[r2SCAN meta-GGA] Pr₅Sn₃ (P6₃/mcm), (101̄0) slab, PrSn-terminated, with Pr beneath: work function = 3.03 eV
[r2SCAN+SOC] Ti₂Pt (I4/mmm), (100) slab, 6.3 Å film: work function = 3.61 eV
[DFT (PBEsol)] PrCd₃ (Fm3̄m), (110) slab: work function = 3.92 eV
[r2SCAN meta-GGA] Ti3N (P6322), (10-11) surface: work function = 3.18 eV
[r2SCAN meta-GGA] In3SeS3 (I-43m), (211) surface, ending in 2 S over In3SeS3: work function = 4.75 eV
[r2SCAN meta-GGA] Zr₃TiO (Pm3̄m), (111) slab, O-terminated, with Zr₃Ti beneath: work function = 4.10 eV
[DFT (PBEsol)] YCuSb₂ (P4/nmm), (103) slab: work function = 4.22 eV
[r2SCAN meta-GGA] Zr₄CoP (P4/mcc), (001) slab, terminated by 4 Zr, with CoP beneath: work function = 3.71 eV
[r2SCAN meta-GGA] YCo₂Si (Cmcm), (010) slab, terminated by half a plane of Y, with Co beneath: work function = 3.21 eV
[r2SCAN+rVV10] BiScSe2 (R-3m), (01-12) surface: work function = 4.45 eV
[DFT-LDA] SnAsSe₃, sheet, two layers, turned 180°, Se over a deeper Se: work function = 5.30 eV
[r2SCAN meta-GGA] Li₄Ag₄In (P3̄m1), (202̄3) slab: work function = 3.42 eV
[r2SCAN+rVV10] NbTe₅ (Cmcm), (041) slab: work function = 4.41 eV
[r2SCAN meta-GGA] Nb4NiGe (I422), (112) surface, no spin: work function = 4.01 eV
[r2SCAN meta-GGA] CeCu₂Ge₂ (I4/mmm), (101) slab, terminated by half a plane of Ce, with Cu beneath: work function = 2.63 eV
[TASK] ScAgAs₂, (101) film, about 11 Å thick (on the ordered crystal's own axes), with Cd for the outermost Ag: work function = 2.62 eV
[HISS] Hf₂CoNi₆ (C2/m), (001) slab, 17.8 Å film (remark: doubtful): work function = 4.66 eV
[r2SCAN meta-GGA] Ca2Pt7InP3 (I-4m2), (116) surface: work function = 4.38 eV
[DFT (PBEsol)] Er3Fe2Si3 (Cmcm), (010) surface, no spin: work function = 2.91 eV
[r2SCAN meta-GGA] Ru2Ta3O10 (P42/mnm), (110) surface: work function = 5.35 eV
[r2SCAN meta-GGA] Sr3Ag2 (R-3), (01-12) surface, ending in Sr over SrAg: work function = 2.67 eV
[r2SCAN meta-GGA] V₈MoTc₂ (C2/m), (310) slab: work function = 4.11 eV
[r2SCAN meta-GGA] VIrGe (F4̄3m), (311) slab, terminated by half a plane of Ir, with Ge beneath: work function = 4.25 eV
[DFT-LDA] Cr₂CoC (Pnma), (010) slab, 9.7 Å film: work function = 3.46 eV
[r2SCAN meta-GGA] Sc₆Co₂H (P2₁/c), (102) slab, no spin: work function = 3.63 eV
[HSE06 hybrid DFT] V, (0001) film, about 11 Å thick, with Mn for the outermost V: work function = 4.46 eV
[r2SCAN+rVV10] HgSnSe (P3m1), (0001) slab, Se-terminated, with Sn beneath: work function = 5.41 eV
[r2SCAN meta-GGA] PuOsB₄ (Cmmm), (010) slab, Pu-terminated, with 2 B beneath: work function = 2.83 eV
[r2SCAN meta-GGA] Pd₄Se (P4̄2₁c), (001) slab, terminated by 2 Pd, with 2 Pd beneath: work function = 4.69 eV
[r2SCAN meta-GGA] Cu3Au-type Pt₃Zn, (110) slab, PtZn-terminated, with 2 Pt beneath: work function = 5.00 eV
[r2SCAN meta-GGA] AlB2-type YB₂, (112̄1) slab: work function = 2.49 eV
[r2SCAN meta-GGA] L21 Fe₂TiGa, (110) slab, Fe₂TiGa-terminated, with Fe₂TiGa beneath: work function = 4.35 eV